r2SCAN with HSE06 band edges run on orthorhombic Sn1 Sr2 (Pnma, #62), C_Sn, in the growth that favours it most finished: energy of defect formation with the Fermi level at the gap centre = 2.38 eV